Within r2SCAN, KTh₂Nb₃O₁₂ (C2/c) is found to have a unit cell volume of 999.4 Å³, a number of atoms in the cell of 72 and a volume per atom of 13.88 Å³.

Within r2SCAN+rVV10, C8H5CoKO5 (C2/c) is found to have a unit cell volume (160 atoms) of 1715 Å³.

TaPd₃ (Pmmn) was studied in EAM (force field), where its unit cell volume equals 126.4 Å³ and its number of atoms in the cell equals 8.

Within r2SCAN, LiMgCdIn (F-43m) is found to have a unit cell volume (Z = 4) of 327.8 Å³.

WMoP₂I₂ (P-6m2) was studied in rev-vdW-DF2, where its unit cell volume equals 122.0 Å³ and its number of formula units Z equals 1.

Within spline MEAM (force field), omega-phase titanium is found to have a unit cell volume of 51.72 Å³ and a number of atoms in the cell of 3.

BaAl₂ZrO₆ (R32) was studied in HSE06, where its unit cell volume (hexagonal axes, 30 atoms) equals 323.1 Å³.

Within r2SCAN+rVV10, HfS₃ (hafnium trisulfide) (P2₁/m) is found to have a unit cell volume (8 atoms) of 163.5 Å³.